| Crystal | Space group | Theory | Result |
|---|---|---|---|
| full-Heusler Co2MnGe | - | DFT-r2SCAN | density 8.87 g/cm³; energy above competing phases -44 meV/atom; cohesive energy 4.41 eV/atom; states at Fermi level 0.31 per eV per atom |
| ordered Cs0.5Li0.5N3 | P21/c | r²SCAN+rVV10 | density 2.63 g/cm³; energy above competing phases 31 meV/atom; cohesive energy 4.12 eV/atom |